First-principles data

crystal, symmetry, case, functional, remark, result, experiment
CoGe, "F-43m, #216", -, MS-PBEl, doubtful: it includes the strain energy of another functional's geometry, energy relative to the C2/m structure 836.5 meV/atom, -
AcAgOSe, "P4/nmm, #129", -, r2SCAN shifted to the HSE06 gap, -, refractive index at long wavelengths 2.50; electronic permittivity 6.23; refractive index at 589 nm 2.73; birefringence at long wavelengths 0.005; birefringence at 589 nm 0.080; onset of direct absorption at 1 per μm 1.99 eV, -
cubic Y2O3, Ia-3, N on O's site, r2SCAN, -, metastable transition level above valence band (+4/+3) 0.43 eV; metastable transition level above valence band (+3/+2) 0.45 eV; metastable transition level above valence band (+2/+1) 1.24 eV; metastable transition level above valence band (+1/0) 0.58 eV, -
rock-salt NiO(100) on cubic InP(100), -, -, r2SCAN+rVV10 with HSE06 band edges, -, valence offset (film less substrate) -1.14 eV; conduction offset (film less substrate) 2.11 eV, -
BaMg(CO3)2, "R-3, #148", substitutional F impurity at the O site, r2SCAN with HSE06 band edges, -, zero phonon line (hole capture at charge 0) 3.21 eV; classical barrier to nonradiative capture (hole capture at charge 0) 0.00 eV, -
A15 Nb3Ge, "Pm-3n, #223", -, r2SCAN, -, density 8.56 g/cm³; energy above competing phases 50 meV/atom; cohesive energy 6.13 eV/atom; states at Fermi level 1.34 per eV per atom, "density 8.47 g/cm³ (β-W type, X-ray density)"
Mg14ZnSn, P-6m2, -, r2SCAN, -, states at Fermi level with spin-orbit coupling 0.38 per eV per atom, -
LiAg3I4, "I-42m, #121", -, HSE06, -, calculated band gap 3.09 eV, -
BaFeO6I, "P312, #149", "neutral native I interstitial, 27-atom cell, from the pure elements", rMS-RPBEl, not the ground state; doubtful: it includes the strain energy of another functional's geometry, formation energy 2.15 eV, -
Cs3SiS3, "C2/m, #12", -, r2SCAN+rVV10, -, formation energy -1.37 eV/atom, -
K2ThCu2S4, "C2/m, #12", +1.5% biaxial strain in the (100) plane, PBEsol, -, lowest optical phonon at the zone centre (negative if imaginary) 66.17 cm⁻¹, -
double perovskite Sr2InIrO6, -, -, r2SCAN, -, quadrupole coupling size (In) 116 MHz; highest NQR line (In) 19.3 MHz, -